First-principles data

CaAs2O6 (space group P-31m)
functional: PBEsol
magnetic moment per formula unit: 0.00 μB

BaMn3C4O12 (space group R32)
functional: r2SCAN+U
net magnetic moment: 0.00 μB/formula unit

NaZnMoO5H (space group Pnma)
functional: r2SCAN+rVV10
total magnetic moment: 0.00 μB/formula unit

Ni12Y (space group I4/mmm)
functional: r2SCAN
magnetic moment: 7.06 μB per formula unit